MgPd2Ga2 (C2/c, monoclinic); r²SCAN; distance between the nearest palladium and gallium atoms 2.54 Å; distance between the nearest magnesium and palladium atoms 2.66 Å
Ba3PdO (C2/c, monoclinic); r2SCAN+rVV10; distance between the nearest barium and oxygen atoms 2.43 Å; distance between the nearest barium and palladium atoms 3.15 Å